Simulation summary

## Mg3Al2N4 in C2/c, at 600 K
r2SCAN results
ω at 50% κ_ph accumulation (100 nm grains): 121 cm-1
ω at 90% κ_ph accumulation (100 nm grains): 397 cm-1

## YBiSn2O7 in Imma
a fit to the RPA's screening (on r2SCAN's bands) results
reciprocal screening length: 1.40 Å⁻¹

## scandium vanadate in P21/c
r2SCAN results
E_f: -3.00 eV atom⁻¹

## Na2Rh2GeO6 in C2/m
r2SCAN results
mean net atomic charge of Na from Bader analysis: 0.88 e
mean net atomic charge of Rh from Bader analysis: 1.31 e
mean net atomic charge of Ge from Bader analysis: 2.39 e
mean net atomic charge of O from Bader analysis: -1.13 e